Computed values

Task: estimate the r²SCAN result for CuAu-ordered GaCuS2.
Answer: magnetic moment 0.00 μB/formula unit

Task: estimate the r2SCAN+rVV10 result for In2Pt2Te5 in I4/mmm.
Answer: magnetic moment 0.00 μB/formula unit

Q: What does PBE+U+D3(BJ) give for GaCuO2 in P3m1?
A: The net magnetic moment is 0.19 μB/formula unit.

Q: What does PBE give for Co2H in Pnnm?
A: The net moment is 2.96 μB per formula unit.

Q: What does PBE give for BiNiBa in Pnma?
A: The magnetic moment per formula unit is 0.00 μB.

Q: What does r2SCAN+rVV10 give for Ba4Sn3 in I-43d?
A: The net magnetic moment is 0.00 μB per formula unit.

Q: What does r²SCAN give for NiMnGe in P-62m?
A: The magnetic moment is 3.52 μB/formula unit.

Task: estimate the PBEsol result for VTaHf5C3 in P3m1 (remark: another spin order may be lower).
Answer: magnetic moment 1.00 μB/formula unit

Q: What does PBE give for YbSO4 in P6422?
A: The net magnetic moment is 0.00 μB per formula unit.

Q: What does r2SCAN+U+rVV10 give for FeNbO4 in C2/m?
A: The net magnetic moment per formula unit is 0.00 μB.

Q: What does HSE06 give for AlLiSeS in Cc?
A: The total magnetic moment is 0.00 μB per formula unit.

Q: What does LDA (VWN) give for AgEuTeF in P4/nmm (remark: another spin order may be lower)?
A: The magnetic moment is 7.00 μB per formula unit.